ordered Zr2ZnIn0.25Ga0.75 (Immm), -4.5% biaxial strain parallel to (010) by r²SCAN => distance from Zr to its farthest first-shell neighbor 3.040 angstrom, ε_zz (z normal to the (010) plane) 5.796 %